Simulation summary

crystal	symmetry	method	remark	result
SrCaRu$_2$Si$_4$	Pm	r2SCAN	-	bare intraband plasma frequency ħω_p 3.72 eV; unscreened plasma energy (minimum over polarisation directions) 2.76 eV; lowest plasmon energy 16.13 eV; solar absorptivity of the opaque material 52 %; visible transmittance T$_{vis}$ at a film thickness of 10 nm 34 %; width of the hyperbolic region 0.00 eV
La$_6$CoIr$_2$Pt	R3	r2SCAN	-	DOS at E$_F$ with SOC 0.69 per eV per atom; cohesive energy with SOC 5.13 eV per atom
LaPdAuGe2	P4/nmm	r2SCAN	-	real dielectric function ε$_1$(633 nm) 0.56; imaginary part of the dielectric constant at a wavelength of 633 nm 15
IrAlF6	R-3	PBEsol	without LO-TO splitting	maximum zone-center phonon frequency (no LO-TO splitting) 658 cm^-1
FrNa$_4$I$_5$	C2/m	r²SCAN+rVV10	-	average Fr Bader charge 0.81 e; average Na Bader charge 0.87 e; average I Bader charge -0.86 e
BaZn$_2$Si$_2$O$_7$	Cmcm	r2SCAN	-	Si a-axis RMS displacement at 298 K 0.073 Å; rms vibrational amplitude of Si in the b direction at 298 K 0.086 Å; rms displacement of Si along c at 298 K 0.084 Å; O a-axis RMS displacement at 298 K 0.102 Å; rms vibrational amplitude of O in the b direction at 298 K 0.112 Å; rms displacement of O along c at 298 K 0.104 Å
Ba4MnPu3O12	Fmm2	r2SCAN	-	electron effective mass m$_n$* (density of states) 11 mₑ; effective conduction band density of states (300 K) 8.6e+20 cm^-3; separation between the lowest conduction band and the next one of the same spin 0.07 eV; valence-band hole effective mass 5.9 mₑ; valence-band density-of-states effective mass 8.5 mₑ; N$_v$ at 300 K 6.2e+20 cm^-3
KP15	P-1	r²SCAN+rVV10	-	average atomic basin volume of potassium from Bader analysis 21.6 Å³; average atomic basin volume of phosphorus from Bader analysis 22.8 Å³